formula	space group	theory	electronic density of states N(E_F) with SO coupling [per eV per atom]
Y3IrGa5	P-62m	DFT (r2SCAN)	0.29